{"formula": "intermetallic NiPt₃", "sg": "Imm2, #44", "xc": "r2SCAN meta-GGA", "magnetisation [T]": 0.37, "spin polarisation at Fermi level [%]": -28}
{"formula": "yttrium vanadium iridium silicide (Y₂VIr₄Si₃)", "sg": "P-4m2, #115", "xc": "r2SCAN meta-GGA", "magnetisation [T]": 0.087, "spin polarisation at Fermi level [%]": 2}